First-principles data

Hf4O5 [I4/m, tetragonal] by r²SCAN → unit cell volume 219.1 Å³, number of atoms in the cell 18, volume per atom 12.17 Å³
Zn3Ge5Re4O6N10 [R3m, rhombohedral] by GGA-PBEsol → unit cell volume (hexagonal axes, 84 atoms) 877.8 Å³
W3V8Nb [P3m1, trigonal] by r²SCAN → unit cell volume 172.0 Å³, number of formula units Z 1
rock salt CaTe by GGA-PBEsol → unit cell volume 249.9 Å³, number of formula units Z 4
NiPt3SiGe3 [Pm, monoclinic] by GGA-PBEsol → unit cell volume (Z = 1) 121.1 Å³
DyNi2In [Pmma] by r2SCAN+rVV10 → unit cell volume (8 atoms) 137.8 Å³, volume per atom 17.23 Å³
AlCoHf4 [I422, tetragonal] by HSE → unit cell volume (12 atoms) 227.7 Å³
Cd3Se2Te [Cc, monoclinic] by bond-order (force field) → unit cell volume (Z = 4) 708.5 Å³
Ne63Tl [Fm-3m, cubic] by rev-vdW-DF2 → unit cell volume 6234 Å³, number of atoms in the cell 256
Mg2Mo3O8 [R3m] by r²SCAN → unit cell volume (hexagonal axes) 441.9 Å³, number of formula units Z 3
Pd2GeSi [Pmn21, orthorhombic] by GGA-PBEsol → unit cell volume 121.5 Å³, number of formula units Z 2, volume per atom 15.19 Å³
Sn2AlCuO6 [P42/mnm, tetragonal] by r2SCAN+rVV10 → unit cell volume 220.6 Å³, number of formula units Z 2